Task: estimate the HSE06 result for monoclinic Cu4 S6 Si1 Sn1 [Cm].
Answer: volume of the conventional unit cell 458.3 Å³ and number of formula units Z 2

Q: What does PBE give for monoclinic Ge1 O4 Si1 [P2]?
A: The volume of the conventional unit cell is 248.7 Å³ and the number of formula units Z is 3.

Q: What does MACE-MPA-0 (machine-learned potential) give for tetragonal Ag5 Cu3 [I4mm]?
A: The volume of the conventional unit cell is 253.4 Å³ and the number of formula units Z is 2.

Q: What does r2SCAN give for AgVO3 [P21/m]?
A: The volume of the conventional unit cell is 148.3 Å³ and the number of formula units Z is 2.

Q: What does PET-OMat-S+D3(BJ) (machine-learned potential) give for rhombohedral Bi2 K2 Li1 Rb3 [R-3m]?
A: The volume of the conventional unit cell (hexagonal axes) is 964.9 Å³, the number of atoms in the cell is 24 and the volume per atom is 40.20 Å³.

Task: estimate the r2SCAN result for cubic Cu1 Nb3 [Pm-3n].
Answer: volume of the conventional unit cell (Z = 2) 132.7 Å³

Task: estimate the r2SCAN+SOC result for rhombohedral Ir3 Pt1 Rh4 [R-3m].
Answer: volume of the conventional unit cell (hexagonal axes, 24 atoms) 338.5 Å³

Task: estimate the PBEsol result for MnP-type NiSi [Pnma].
Answer: volume of the conventional unit cell (8 atoms) 94.44 Å³ and volume per atom 11.80 Å³

Task: estimate the r2SCAN result for orthorhombic Cr3 Ge2 V3 [Pmm2].
Answer: volume of the conventional unit cell 99.23 Å³ and number of atoms in the cell 8

Task: estimate the r2SCAN+rVV10 result for monoclinic Hf1 O4 Th1 [C2/c].
Answer: volume of the conventional unit cell (Z = 4) 322.3 Å³

Task: estimate the r2SCAN result for tetragonal Al4 La1 Pt5 Rh2 [I4/mmm].
Answer: volume of the conventional unit cell 372.2 Å³, number of formula units Z 2 and volume per atom 15.51 Å³

Task: estimate the HSE06 result for Mg4LaY [F-43m].
Answer: volume of the conventional unit cell 654.9 Å³ and number of atoms in the cell 24